DFT results

TaAu3 (P-6m2) / DFT-HSE06 / cell volume (Z = 1) 70.68 Å³
CrNiIr2 (I4/mmm) / DFT-r2SCAN / cell volume (Z = 2) 103.8 Å³